UPtAs (P63mc) by r2SCAN => theoretical energy band gap 0.0 eV
Mo4S4SeTe3 (P3m1), +1% biaxial strain in the (0001) plane, other dimensions held by rev-vdW-DF2 => mean nearest-neighbor separation 2.519 angstrom, distance from sulfur to the closest atom in its first coordination shell 2.432 angstrom, d_max from S to its first coordination shell 2.446 angstrom
BeK4P2 (R-3m) by HSE06 => magnetic moment 0.0 Bohr magnetons per atom
SnLaSbO6 (P312) by HSE06 => theoretical minimum vertical gap between the valence and conduction bands 5.18 eV
InHfS2 (R-3m) by r²SCAN+rVV10 => transport spin polarisation P_t (negative for minority spin) 0.0 %, rms electron velocity at the Fermi level 6.10 10⁵ m/s, minimum plasma frequency over all directions 1.38 eV, ρλ 16.4 10⁻¹⁶ Ω m², product of bulk resistivity and mean free path along the most favourable axis 11.4 10⁻¹⁶ Ω m², ρλ along the worst axis 134.5 10⁻¹⁶ Ω m²
CdNa2O2 (I4/mmm) by r²SCAN+rVV10 => theoretical density 4.23 g/cm^3, E_hull (compound itself excluded from the hull) 83 meV atom⁻¹, E_coh 3.15 eV per atom
PbSO4 (I41/a) by r²SCAN+rVV10 => formation energy per atom -1.6 eV per atom [lab value: PbSO4 (Pnma): formation enthalpy = -216 kcal/mol]
KCu2VSe4 (Pma2) by r²SCAN+rVV10 => formation energy per atom -0.8 eV per atom
CoKF4 (C2/c) by r²SCAN+U => highest magnetic moment on any atom 3.07 μ_B, μ_0M_s 0.00 T, ferromagnetic stabilization energy relative to the lowest competing magnetic order -59 meV per magnetic atom
Ga2InLuO6 (P-3m1) by r²SCAN+rVV10 => hole eff. mass (directional harmonic avg.) 2.056 m_e
WS3 (P4/ncc), sheet, 1 layer by r²SCAN+D3(BJ) => cleavage energy E_cl 0.4 J m⁻²
PtPbTe (P213) by HSE06 => theoretical energy band gap 0.0 eV
(100) CoMo2S4 surface (C2/m), 5.5 Å film by PBE (remark: doubtful: it includes the strain energy of another functional's geometry) => surface energy 2.4 J m⁻²
Cs3NiO6 (P-1) by r²SCAN+U => theoretical density 3.84 g/cm^3
tetragonal Pb2CsCl5 by r2SCAN => magnetic moment 0.0 Bohr magnetons per atom
PbBiSbTe4 (R-3m) by HSE06 => theoretical minimum vertical gap between the valence and conduction bands 0.94 eV
RhGaI6 (Fdd2) by r2SCAN => formation energy per atom -0.4 eV per atom
MnPbCaO4 (Aea2), double counting: following, kelvin: 600 by PBEsol+DMFT at 600 K => relative DMFT spectral weight of the magnetic ions at the poorer gap edge (taken as 0 for no gap or a gap set by a wide band) 8 %
Zn5MgO6 (P-3m1) by PBE (remark: doubtful) => static dielectric constant κ 26
MoTi3C4 (R-3m) by PBEsol with the coupling to phonons => Sommerfeld coefficient 8.45 mJ/(mol K²)
Rh2KSiP (Pnma) by r²SCAN+rVV10 => mean atomic volume 20 Å³ per atom
GaCuSi2As4 (I-42m) by HSE06 => theoretical minimum vertical gap between the valence and conduction bands 0.77 eV, theoretical density 4.80 g/cm^3, E_hull (compound itself excluded from the hull) 34 meV atom⁻¹
WPO4N (Pmc21) by r2SCAN => magnetic moment 0.0 Bohr magnetons per atom
KCoFeS2 (I-4m2) by r2SCAN => highest magnetic moment on any atom 3.24 μ_B, μ_0M_s 0.75 T, absolute spin polarisation at the Fermi level 100 %, ferromagnetic stabilization energy relative to the lowest competing magnetic order 0.0 meV per magnetic atom